DFT results

When Ag₂Cl₆Pd (P-31m, #162) is calculated with r²SCAN, the electron density-of-states effective mass is 2.732 m_e, the lightest principal electron mass is 0.496 m_e, the m*e along the heaviest axis is 1.157 m_e, the splitting between the lowest and next conduction bands at the conduction band minimum is 0.09 eV, the DOS effective mass md* for holes is 1.687 m_e and the lowest hole effective mass in any crystal direction is 0.946 m_e.